{"compound": "Sr2Au2SbAs", "space_group": "P-6m2", "method": "r2SCAN+rVV10", "modulus of rigidity [GPa]": 34.0, "E [GPa]": 86.0, "Poisson's ratio": 0.27, "density ρ [g/cm3]": 8.13, "bulk modulus (K) [GPa]": 56.1, "A^U": 0.51}
{"compound": "MgIrO4", "space_group": "Pnc2, orthorhombic", "method": "r²SCAN", "normalized volume derivative of the magnetic moment, (V/M)(dM/dV)": 0.90, "bulk modulus (K) [GPa]": 160}
{"compound": "Ta2VO6", "space_group": "C2/m, monoclinic", "system": "(010) surface plane, 7.4 Å film", "method": "HSE06", "surface electron affinity (EA) [eV]": 2.1}
{"compound": "Y3ScO6", "space_group": "Ia-3", "system": "Pm on Y's site, in the growth that favours it most", "method": "r2SCAN with HSE06 band edges", "ΔHf (EF = E_VBM + Eg/2) [eV]": 0.36}
{"compound": "CaAu2ZnGa2", "space_group": "P-3m1, trigonal", "method": "r²SCAN", "stiffness matrix element C11 [GPa]": 158, "stiffness matrix element C12 [GPa]": 98.1, "stiffness matrix element C13 [GPa]": 39.6, "stiffness matrix element C33 [GPa]": 89.1, "stiffness matrix element C44 [GPa]": 15.1, "stiffness matrix element C14 [GPa]": 6.0}
{"compound": "Sn3Si2Ge", "space_group": "Imm2, orthorhombic", "system": "-1.5% biaxial strain in the (001) plane", "method": "PET-OMat-S+D3(BJ) (machine-learned potential)", "remark": "without LO-TO splitting", "highest optical phonon frequency at Γ [1/cm]": 389}
{"compound": "ordered Sr0.75Ca0.25HfO3", "space_group": "Pm, monoclinic", "system": "Hf-on-Ca antisite (HfCa), in the growth that favours it most", "method": "r2SCAN with HSE06 band edges", "formation energy in the -4 charge state with the Fermi level at the valence band maximum [eV]": 26.76}
{"compound": "amorphous Si59B32Al9 oxynitride with 6% N", "method": "r²SCAN", "remark": "a learned potential made the glass", "static relative permittivity": 4.056}
{"compound": "ordered Mg0.75Cd0.25Te", "space_group": "P-4m2, tetragonal", "system": "(100) surface plane, terminated by Mg2Te2 over MgCdTe2 and, on the other side, terminated by MgCdTe2 over Mg2Te2", "method": "r2SCAN+rVV10", "average surface energy [J m⁻²]": 0.45, "average isotropic surface stress (positive = tensile) [N/m]": 0.2}
{"compound": "6H-perovskite Ba3CoSb2O9", "method": "r2SCAN+U", "average on-site harmonic force constant for barium [N/m]": 89, "average on-site harmonic force constant for cobalt [N/m]": 146, "average on-site harmonic force constant for antimony [N/m]": 613, "average on-site harmonic force constant for oxygen [N/m]": 179}
{"compound": "LaAgAs2", "space_group": "Fmm2, orthorhombic", "method": "r²SCAN", "product of resistivity and electron mean free path along the least favourable axis [×10⁻¹⁶ Ω m²]": 610}
{"compound": "NbPt5Cu", "space_group": "P4/mmm, tetragonal", "method": "r²SCAN", "volume [Å3/atom]": 16}
{"compound": "PtSeTe", "space_group": "P3m1, trigonal", "system": "(11-20) surface plane, 7.9 Å film", "method": "PBEsol", "electronic DOS in a window of about ±0.2 eV centered on the Fermi energy [states/eV per atom]": 0.667}
{"compound": "Tl2CaO4", "space_group": "Cmcm", "method": "r²SCAN", "bulk modulus [GPa]": 128}
{"compound": "B4P3Sb", "space_group": "Amm2, orthorhombic", "system": "+1.5% uniaxial strain along [001], other dimensions held", "method": "HSE06", "computed smallest valence-to-conduction band gap at the same k-point [eV]": 1.293}
{"compound": "Cd2V2O7", "space_group": "P-1", "method": "r²SCAN", "stiffness matrix element C45 [GPa]": -1.7, "stiffness matrix element C46 [GPa]": -4.8, "stiffness matrix element C56 [GPa]": 3.2}
{"compound": "Na2ThF6", "space_group": "P321, trigonal", "method": "r²SCAN", "volume [Å3/atom]": 13}
{"compound": "Y6RhPd2", "space_group": "Immm, orthorhombic", "method": "r²SCAN", "real part ε1 of the complex permittivity for 633 nm light": -1.7, "imaginary part of the relative permittivity at 633 nm": 21}
{"compound": "54R-ZnS", "method": "r2SCAN shifted to the HSE06 gap", "n∞": 2.28, "clamped-ion dielectric permittivity ε(∞)": 5.21, "n(589 nm)": 2.37, "long-wavelength Δn": 0.004, "birefringence at 589 nm": 0.005, "V-number": 20, "experiment": "ZnS (phase not stated): electronic permittivity = 5.13 (single crystal, square of refractive index extrapolated to long wavelength, prism refraction); ZnS (wurtzite, P63mc): size of the birefringence = 0.004 (single crystal, at 1400 nm); ZnS (β, F-43m): refractive index = 2.3 (300 K)"}
{"compound": "Fr2MnH5", "space_group": "I4mm", "method": "r²SCAN", "unsigned on-site spin magnetic moment (Mn, w/ SOC) [μ_B]": 2.83}
{"compound": "YbSc3(BO3)4", "space_group": "P-1, triclinic", "method": "r²SCAN", "formation enthalpy [eV atom⁻¹]": -3.2}
{"compound": "Mg6Rh5Cu", "space_group": "Immm", "method": "r²SCAN", "4d orbital population per Rh atom (occupied states)": 8.9, "band center ε_4d − EF of occupied Rh states [eV]": -1.78, "3d orbital population per Cu atom (occupied states)": 9.8, "band center ε_3d − EF of occupied Cu states [eV]": -2.81}
{"compound": "BaRh2In2", "space_group": "I4/mmm, tetragonal", "method": "r²SCAN", "avg. Im ε_inter for λ from 800 to 2500 nm": 44}
{"compound": "ordered SrSe0.8S0.2", "space_group": "I4/mmm, tetragonal", "system": "hole carriers", "method": "r2SCAN + spin-orbit coupling", "Seebeck coefficient at 900 K and a carrier concentration of 1e+18 cm⁻³ [uV/K]": 656, "Seebeck coefficient at 900 K and a carrier concentration of 1e+19 cm⁻³ [uV/K]": 458, "Seebeck coefficient at 900 K and a carrier concentration of 1e+20 cm⁻³ [uV/K]": 267, "Seebeck coefficient at 900 K and a carrier concentration of 1e+21 cm⁻³ [uV/K]": 121}
{"compound": "HfTi2B4", "space_group": "Immm, orthorhombic", "method": "HSE06", "Debye temperature (elastic) [K]": 849.7}
{"compound": "Sr4SbTe2Cl", "space_group": "I4/mmm", "method": "SevenNet-0 (machine-learned potential)", "volume [Å3/atom]": 37}
{"compound": "La2NiPdO6", "space_group": "P2_1/c, monoclinic", "method": "r2SCAN+U", "formation enthalpy [eV atom⁻¹]": -2.4}
{"compound": "CaYSe2", "space_group": "R-3m", "method": "r²SCAN", "resistivity–mean free path product in the basal plane [10⁻¹⁶ Ω m²]": 16.08, "ρλ along the c-axis [10⁻¹⁶ Ω m²]": 26.55}
{"compound": "BaN2F", "space_group": "Pmmn", "method": "r²SCAN", "average Bader volume of Ba [Å³]": 23.8, "average Bader volume of N [Å³]": 15.1, "average Bader volume of F [Å³]": 14.9}
{"compound": "MnVS3", "space_group": "P2_1/m, monoclinic", "method": "r²SCAN", "volume [Å3/atom]": 18}
{"compound": "MoCr2Ni9", "space_group": "P4/mmm, tetragonal", "method": "r2SCAN + spin-orbit coupling", "magnetic polarization J (spin only) [T]": 0.54}
{"compound": "TiV5Ga2", "space_group": "P-4m2, tetragonal", "method": "r²SCAN", "Im ε_inter at ħω = 0.5 eV": 74, "Im ε_inter at ħω = 0.75 eV": 57, "Im ε_inter at ħω = 1 eV": 43, "Im ε_inter at ħω = 1.25 eV": 33, "Im ε_inter at ħω = 1.5 eV": 28, "Im ε_inter at ħω = 2 eV": 26}